crystal; space group; system; method; remark; result
BaSrYNbO6; P-1; electrons; HSE06 + spin-orbit coupling; -; "largest ratio of power factor to scattering time at 300 K 20 ×10¹⁰ W/(m K² s); largest ratio of power factor to scattering time at 600 K 53 ×10¹⁰ W/(m K² s); largest ratio of power factor to scattering time at 900 K 82 ×10¹⁰ W/(m K² s)"
Zn₂SiO₄; I-42m; electrons as charge carriers; r2SCAN + spin-orbit coupling; -; "largest ratio of power factor to scattering time at 300 K 2.5 ×10¹⁰ W/(m K² s); largest ratio of power factor to scattering time at 600 K 7.0 ×10¹⁰ W/(m K² s); largest ratio of power factor to scattering time at 900 K 13 ×10¹⁰ W/(m K² s)"
Ca₂(BO₃)Cl; P2₁/c; electrons as charge carriers; HSE06 + spin-orbit coupling; -; "largest ratio of power factor to scattering time at 300 K 2.7 ×10¹⁰ W/(m K² s); largest ratio of power factor to scattering time at 600 K 8.4 ×10¹⁰ W/(m K² s); largest ratio of power factor to scattering time at 900 K 15 ×10¹⁰ W/(m K² s)"
BaSnV₂O₈; C2/m; electrons as charge carriers; HSE06 + spin-orbit coupling; -; "largest ratio of power factor to scattering time at 300 K 16 ×10¹⁰ W/(m K² s); largest ratio of power factor to scattering time at 600 K 25 ×10¹⁰ W/(m K² s); largest ratio of power factor to scattering time at 900 K 28 ×10¹⁰ W/(m K² s)"
CuHgInTe₃; Cm; holes; HSE06 + spin-orbit coupling; -; "largest ratio of power factor to scattering time at 300 K 4.4 ×10¹⁰ W/(m K² s); largest ratio of power factor to scattering time at 600 K 15 ×10¹⁰ W/(m K² s); largest ratio of power factor to scattering time at 900 K 30 ×10¹⁰ W/(m K² s)"
Th₂Re₂Si₂C; C2/m; electrons as charge carriers; HSE06 + spin-orbit coupling; -; "largest ratio of power factor to scattering time at 300 K 3.5 ×10¹⁰ W/(m K² s); largest ratio of power factor to scattering time at 600 K 11 ×10¹⁰ W/(m K² s); largest ratio of power factor to scattering time at 900 K 16 ×10¹⁰ W/(m K² s)"
Sc₂SiS; R-3m; electrons as charge carriers; HSE06 + spin-orbit coupling; -; "largest ratio of power factor to scattering time at 300 K 0.77 ×10¹⁰ W/(m K² s); largest ratio of power factor to scattering time at 600 K 2.8 ×10¹⁰ W/(m K² s); largest ratio of power factor to scattering time at 900 K 6.0 ×10¹⁰ W/(m K² s)"
AgMg₂AlSe₄; I-42m; electrons as charge carriers; r2SCAN + spin-orbit coupling; -; "largest ratio of power factor to scattering time at 300 K 1.8 ×10¹⁰ W/(m K² s); largest ratio of power factor to scattering time at 600 K 4.9 ×10¹⁰ W/(m K² s); largest ratio of power factor to scattering time at 900 K 8.8 ×10¹⁰ W/(m K² s)"
melilite-type Sr₂MgSi₂O₇; -; electrons as charge carriers; HSE06 + spin-orbit coupling; -; "largest ratio of power factor to scattering time at 300 K 2.8 ×10¹⁰ W/(m K² s); largest ratio of power factor to scattering time at 600 K 7.8 ×10¹⁰ W/(m K² s); largest ratio of power factor to scattering time at 900 K 14 ×10¹⁰ W/(m K² s)"
vaterite-type YBO₃; C2/c; electrons as charge carriers; r2SCAN + spin-orbit coupling; -; "largest ratio of power factor to scattering time at 300 K 14 ×10¹⁰ W/(m K² s); largest ratio of power factor to scattering time at 600 K 26 ×10¹⁰ W/(m K² s); largest ratio of power factor to scattering time at 900 K 35 ×10¹⁰ W/(m K² s)"
Ba₄HfO₆; R-3c; holes; HSE06 + spin-orbit coupling; -; peak thermoelectric power factor per relaxation time at 300 K for a thermopower magnitude of 100 μV/K or more 4.8 ×10¹⁰ W/(m K² s)
BaO₂; Cmce; holes; r2SCAN + spin-orbit coupling; The holes are so heavy that they may hop rather than move in bands, which the calculation assumes; "largest ratio of power factor to scattering time at 300 K 6.3 ×10¹⁰ W/(m K² s); largest ratio of power factor to scattering time at 600 K 7.0 ×10¹⁰ W/(m K² s); largest ratio of power factor to scattering time at 900 K 7.9 ×10¹⁰ W/(m K² s)"
hexagonal LiCdBO₃; -; holes; r2SCAN + spin-orbit coupling; -; "largest ratio of power factor to scattering time at 300 K 5.8 ×10¹⁰ W/(m K² s); largest ratio of power factor to scattering time at 600 K 12 ×10¹⁰ W/(m K² s); largest ratio of power factor to scattering time at 900 K 15 ×10¹⁰ W/(m K² s)"
SrTaF₇; P2₁/m; holes; r2SCAN + spin-orbit coupling; The holes are so heavy that they may hop rather than move in bands, which the calculation assumes; "largest ratio of power factor to scattering time at 300 K 8.5 ×10¹⁰ W/(m K² s); largest ratio of power factor to scattering time at 600 K 14 ×10¹⁰ W/(m K² s); largest ratio of power factor to scattering time at 900 K 15 ×10¹⁰ W/(m K² s)"
MgSc2S4; Fd-3m; electrons; r2SCAN + spin-orbit coupling; -; peak thermoelectric power factor per relaxation time at 300 K for a thermopower magnitude of 100 μV/K or more 9.1 ×10¹⁰ W/(m K² s)
CaMgSi; Pnma; electrons as charge carriers; r2SCAN + spin-orbit coupling; The undoped crystal's own electrons and holes change the coefficient by 10 μV/K or more up to 10¹⁸ per cm³ at 300 K, up to 10²⁰ at 600 K and up to 10²⁰ at 900 K, and the second set's often at heavier doping and lower temperature too. Those values hang on the gap, and on giving electrons and holes the same relaxation time. r2SCAN usually makes a gap too narrow. HSE06 gives these bands a gap of 0.29 eV; "largest ratio of power factor to scattering time at 300 K 15 ×10¹⁰ W/(m K² s); largest ratio of power factor to scattering time at 600 K 41 ×10¹⁰ W/(m K² s); largest ratio of power factor to scattering time at 900 K 69 ×10¹⁰ W/(m K² s)"
C₁₀H₁₄CdN₄O₄; P-1; electrons as charge carriers; r2SCAN + spin-orbit coupling; -; "largest ratio of power factor to scattering time at 300 K 7.3 ×10¹⁰ W/(m K² s); largest ratio of power factor to scattering time at 600 K 11 ×10¹⁰ W/(m K² s); largest ratio of power factor to scattering time at 900 K 14 ×10¹⁰ W/(m K² s)"
Ba2YAg5S6; C2/m; electrons; HSE06 + spin-orbit coupling; -; "largest ratio of power factor to scattering time at 300 K 3.9 ×10¹⁰ W/(m K² s); largest ratio of power factor to scattering time at 600 K 11 ×10¹⁰ W/(m K² s); largest ratio of power factor to scattering time at 900 K 18 ×10¹⁰ W/(m K² s)"
Cu₂ZnO₄; I4₁/amd; electrons as charge carriers; HSE06 + spin-orbit coupling; -; "largest ratio of power factor to scattering time at 300 K 23 ×10¹⁰ W/(m K² s); largest ratio of power factor to scattering time at 600 K 57 ×10¹⁰ W/(m K² s); largest ratio of power factor to scattering time at 900 K 89 ×10¹⁰ W/(m K² s)"
Ag₃Bi₃TiS₈; R-3m; electrons as charge carriers; HSE06 + spin-orbit coupling; -; "largest ratio of power factor to scattering time at 300 K 15 ×10¹⁰ W/(m K² s); largest ratio of power factor to scattering time at 600 K 31 ×10¹⁰ W/(m K² s); largest ratio of power factor to scattering time at 900 K 39 ×10¹⁰ W/(m K² s)"
P; P-3m1; holes; HSE06 + spin-orbit coupling; -; "largest ratio of power factor to scattering time at 300 K 14 ×10¹⁰ W/(m K² s); largest ratio of power factor to scattering time at 600 K 29 ×10¹⁰ W/(m K² s); largest ratio of power factor to scattering time at 900 K 44 ×10¹⁰ W/(m K² s)"
BaP₃; C2/m; holes; HSE06 + spin-orbit coupling; -; "largest ratio of power factor to scattering time at 300 K 17 ×10¹⁰ W/(m K² s); largest ratio of power factor to scattering time at 600 K 37 ×10¹⁰ W/(m K² s); largest ratio of power factor to scattering time at 900 K 46 ×10¹⁰ W/(m K² s)"
BaMgSe₂; Cmcm; electrons as charge carriers; HSE06 + spin-orbit coupling; -; "largest ratio of power factor to scattering time at 300 K 2.9 ×10¹⁰ W/(m K² s); largest ratio of power factor to scattering time at 600 K 8.2 ×10¹⁰ W/(m K² s); largest ratio of power factor to scattering time at 900 K 15 ×10¹⁰ W/(m K² s)"
Sr₂ScTaS₆; P2₁/c; holes; r2SCAN + spin-orbit coupling; The undoped crystal's own electrons and holes change the coefficient by 10 μV/K or more up to 10¹⁸ per cm³ at 900 K, and the second set's often at heavier doping and lower temperature too. Those values hang on the gap, and on giving electrons and holes the same relaxation time. r2SCAN usually makes a gap too narrow. HSE06 gives these bands a gap of 1.62 eV; "largest ratio of power factor to scattering time at 300 K 5.4 ×10¹⁰ W/(m K² s); largest ratio of power factor to scattering time at 600 K 15 ×10¹⁰ W/(m K² s); largest ratio of power factor to scattering time at 900 K 25 ×10¹⁰ W/(m K² s)"